Computed values

[r²SCAN] Mg20Mn8O35Zn7 (space group R-3), interstitial hydrogen: binding energy of an extra hydrogen atom to the host lattice = -2.32 eV, relaxation volume of one H interstitial = 3.0 Å³, change in total cell magnetisation on addition of one hydrogen atom = 1 μB
[r²SCAN] TaN (space group Amm2), interstitial H: binding energy of an extra hydrogen atom to the host lattice = -1.02 eV, relaxation volume of one H interstitial = 2.0 Å³, change in total cell magnetisation on addition of one hydrogen atom = 0.00 μB